First-principles data

r²SCAN gives hexagonal Ti4InGeC2 (P-6m2) a magnitude of the Ge quadrupole coupling constant of 105 MHz, a highest Ge NQR frequency of 17.5 MHz, a zz component of the C electric-field-gradient tensor in its principal axis system of 0.18 ×10²¹ V/m² and an electric field gradient asymmetry η at the carbon nucleus of 0.00.